DFT results

Crystal  Symmetry  Method  Result
MnSiO3 clinopyroxene  -  r²SCAN0  unit-cell volume 453.2 Å³; number of atoms in the cell 40
Mn2NiCd  P4/mmm  PET-OMat-S (machine-learned potential)  cell volume 59.44 Å³; number of atoms in the cell 4; volume per atom 14.86 Å³
RuCuZn2  Fm-3m  r²SCAN  conventional cell volume 207.2 Å³; number of formula units Z 4
GaNbC2  P3m1  GGA-PBE  unit cell volume (Z = 3) 165.4 Å³; volume per atom 13.79 Å³
Sr2WO5  C2/c  GGA-PBEsol  unit cell volume (32 atoms) 462.9 Å³; volume per atom 14.47 Å³
MgZnTe2  Pm  PET-OMat-S+D3(BJ) (machine-learned potential)  volume of the unit cell 490.1 Å³; number of atoms in the cell 16
AgCuCdSiSe4  I-4  HSE06+D3  unit cell volume 369.4 Å³; number of formula units Z 2; volume per atom 23.09 Å³
ThPt3  R-3m  r²SCAN  cell volume (hexagonal axes, Z = 9) 689.0 Å³
RbNaAl2(CN2)4  P2_12_12  r²SCAN  conventional cell volume 388.2 Å³; number of atoms in the cell 32
La2W3O12  Pbcn  HSE  volume of the unit cell 1634 Å³; number of formula units Z 4
TiSi5N8  I-4  GFN1-xTB (tight binding)  cell volume V (Z = 2) 291.2 Å³
TaP  P-6m2  GGA-PBEsol  unit cell volume (2 atoms) 30.94 Å³
delta1-MoN  -  MACE-MPA-0 (machine-learned potential)  cell volume 19.84 Å³; number of atoms in the cell 2; volume per atom 9.922 Å³
RbIF  I4/mmm  GGA-PBEsol  unit cell volume (12 atoms) 356.1 Å³; volume per atom 29.68 Å³
Bi4O7  P-1  r²SCAN  conventional cell volume (22 atoms) 343.9 Å³
BaSr2Bi2O6  I4/mmm  MACE-MPA-0+D3(BJ) (machine-learned potential)  volume of the unit cell 402.4 Å³; number of formula units Z 2
HfPt2Ag  P4/mmm  GGA-PBEsol  cell volume (4 atoms) 66.53 Å³
Mg6S2Te3Se  P1  LDA  conventional cell volume 333.8 Å³; number of formula units Z 1; volume per atom 27.82 Å³
Ca2Zn3Si  R-3m  r²SCAN  unit cell volume (hexagonal axes) 342.5 Å³; number of atoms in the cell 18; volume per atom 19.03 Å³
SnGeSe2  Pmc2_1  rVV10  unit-cell volume 216.0 Å³; number of formula units Z 2
AlO(OH)  Pmn2_1  r²SCAN+rVV10  unit cell volume (8 atoms) 56.00 Å³; volume per atom 7.000 Å³
V3O7  Pmm2  r²SCAN+U+rVV10  volume of the conventional unit cell (20 atoms) 238.0 Å³
Al2B4N5P  R3  N12  volume of the conventional unit cell (hexagonal axes) 307.1 Å³; number of formula units Z 3
ScGe2SbTe5  P3m1  rev-vdW-DF2  unit cell volume (9 atoms) 262.2 Å³